First-principles data

When Rb₂Pu₂ZrS₆ (space group No. 12) is calculated with r2SCAN+rVV10, the energy above the hull (EAH) is 11 meV atom⁻¹, the cohesive energy (E_coh) is 4.97 eV/atom, the ρ_calc is 4.91 g/cm3 and the formation energy with SOC is -1.911 eV/atom.
We ran r2SCAN+U on CaNi₂O₄ (space group No. 2) and found that its energy above the hull (EAH) is 52 meV atom⁻¹ and its ρ_calc is 4.63 g/cm3.
We ran r²SCAN on Na₃MnTi₂Se₆ (space group No. 2) and found that its energy above the hull (EAH) is 3 meV atom⁻¹, its cohesive energy (E_coh) is 3.89 eV/atom and its ρ_calc is 4.44 g/cm3.
We ran r²SCAN on KIn4S5Cl (space group P21/m) and found that its energy above the hull (EAH) is 0.0 meV atom⁻¹, its cohesive energy (E_coh) is 3.43 eV/atom and its ρ_calc is 4.29 g/cm3.
When RbWCl₆ (space group No. 15) is calculated with r2SCAN+U+rVV10, the energy above the hull (EAH) is 0.0 meV atom⁻¹ and the ρ_calc is 3.80 g/cm3.
We ran r2SCAN+rVV10 on K4ScPa3Te8 (space group R-3m) and found that its energy above the hull (EAH) is 14 meV atom⁻¹, its cohesive energy (E_coh) is 4.26 eV/atom, its ρ_calc is 5.76 g/cm3 and its formation energy with SOC is -1.219 eV/atom.
When CuSeO4·H2O (space group P-1) is calculated with r2SCAN+U, the energy above the hull (EAH) is 0.0 meV atom⁻¹ and the ρ_calc is 3.88 g/cm3.
We ran r²SCAN on Ac₂MgZrO₆ (space group No. 14) and found that its energy above the hull (EAH) is 0.0 meV atom⁻¹, its cohesive energy (E_coh) is 6.74 eV/atom, its ρ_calc is 7.99 g/cm3 and its formation energy with SOC is -3.590 eV/atom.
We ran r²SCAN on Cs₂HPO₄·2H₂O (space group No. 14) and found that its energy above the hull (EAH) is 0.0 meV atom⁻¹, its cohesive energy (E_coh) is 4.11 eV/atom and its ρ_calc is 3.47 g/cm3.
We ran r²SCAN on AgMo₂SbO₈ (space group No. 82) and found that its energy above the hull (EAH) is 71 meV atom⁻¹, its cohesive energy (E_coh) is 4.97 eV/atom, its ρ_calc is 5.88 g/cm3 and its formation energy with SOC is -1.678 eV/atom.
We ran r2SCAN+rVV10 on BaCd₂AsP (space group No. 156) and found that its energy above the hull (EAH) is 3 meV atom⁻¹, its cohesive energy (E_coh) is 3.07 eV/atom and its ρ_calc is 5.91 g/cm3.
We ran r2SCAN+rVV10 on Cs6CaCl8 (space group R-3) and found that its energy above the hull (EAH) is 38 meV atom⁻¹, its cohesive energy (E_coh) is 3.58 eV/atom and its ρ_calc is 3.38 g/cm3.
When Li₃Cu₃MnO₈ (space group No. 166) is calculated with r2SCAN+U, the energy above the hull (EAH) is 61 meV atom⁻¹ and the ρ_calc is 4.76 g/cm3.
We ran r2SCAN+U on BaNiTeO₆ (space group No. 149) and found that its energy above the hull (EAH) is 14 meV atom⁻¹, its ρ_calc is 5.40 g/cm3 and its formation energy with SOC is -1.633 eV/atom.
When RaTiGe₃O₉ (space group No. 188) is calculated with r²SCAN, the energy above the hull (EAH) is 11 meV atom⁻¹, the cohesive energy (E_coh) is 5.49 eV/atom, the ρ_calc is 5.03 g/cm3 and the formation energy with SOC is -2.388 eV/atom.
When KNa₂HfCl₈ (space group No. 10) is calculated with r2SCAN+rVV10, the energy above the hull (EAH) is 86 meV atom⁻¹, the cohesive energy (E_coh) is 3.68 eV/atom, the ρ_calc is 2.81 g/cm3 and the formation energy with SOC is -1.984 eV/atom.